Calculated properties

Na2GeSeS2 (space group No. 36), (100) slab, against: water; r2SCAN; depth of the valence band maximum below the vacuum level in semilocal DFT 5.12 eV; depth of the conduction band minimum below the vacuum level in semilocal DFT 2.50 eV
Cr3AgO8 (space group No. 12), (001) slab, atoms: as cut; r²SCAN+rVV10; depth of the valence band maximum below the vacuum level in semilocal DFT 5.35 eV; depth of the conduction band minimum below the vacuum level in semilocal DFT 4.15 eV
Ac2GaN3 (space group Cmc21), (100) surface, atoms: as cut; r²SCAN+rVV10; depth of the valence band maximum below the vacuum level in semilocal DFT 2.29 eV; depth of the conduction band minimum below the vacuum level in semilocal DFT 1.64 eV